Computed values

| formula | symmetry | method | result |
|---|---|---|---|
| monoclinic La4RuRh | P2_1/c, No. 14 | r²SCAN | volume per atom 32.5 Å^3/atom |
| monoclinic BaAsH | P2_1/m, No. 11 | r2SCAN+SOC | band gap Eg including spin-orbit coupling (r2SCAN) 0.69 eV |
| orthorhombic Ag3AuIn2 | Cmmm, No. 65 | r²SCAN | density of states at the Fermi level 0.30 per eV per atom |
| Cs3Tl2NpCl9 | P-3m1 | r2SCAN+rVV10 | effective mass of electrons 24.00 m_e |